First-principles data

ErPd2Sn (space group Fm-3m) by r2SCAN -> unit cell volume (Z = 4) 301.3 Å³, volume per atom 18.83 Å³
strontium phosphide (SrP) (space group P6̄2m) by r²SCAN+rVV10 -> unit cell volume (Z = 6) 337.7 Å³